At the r2SCAN level, C (Fd-3m) (remark: doubtful: it includes the strain energy of another functional's geometry) shows an E − E(P63/mmc) of 104.0 meV atom⁻¹.